Simulation summary

Formula  Space group  Case  Theory  Average lattice thermal conductivity at room temperature (BTE, r2SCAN) with the atomic mass of one element changed [W m⁻¹ K⁻¹]  Largest principal value of the r2SCAN BTE lattice thermal conductivity tensor at room temperature with the mass of one element artificially altered [W m⁻¹ K⁻¹]  Lattice thermal conductivity along the least conductive direction at room temperature (BTE, r2SCAN, one element's atomic mass modified) [W m⁻¹ K⁻¹]  Lattice thermal conductivity anisotropy κ<sub>max</sub>/κ<sub>min</sub> at room temperature with one element's mass changed (BTE, r2SCAN)  Isotopically pure average lattice thermal conductivity at room temperature (r2SCAN, BTE, one element's mass changed) [W m⁻¹ K⁻¹]  Mean fractional linewidth ⟨Γ/ω⟩ at room temperature from the phonon BTE (r2SCAN, one element assigned a different mass) [%]
Li<sub>2</sub>SrSiO<sub>4</sub>  I-42m  temperature: 300, mass of: Sr, mass: 40.1  Boltzmann equation in r²SCAN, with Sr's mass set to 40.1  6.69  7.33  5.40  1.36  6.74  2.26
Sr<sub>3</sub>(BO<sub>3</sub>)As  P6<sub>3</sub>/mmc  temperature: 300, mass of: Sr, mass: 137.3  Boltzmann equation in r²SCAN, with Sr's mass set to 137.3  2.62  2.75  2.37  1.16  2.71  2.33